Computed values

When trigonal Cu3 Ni2 Pt1 in P3m1, No. 156 is calculated with MACE-MPA-0 (machine-learned potential), the unit cell volume (Z = 1) is 74.70 Å³.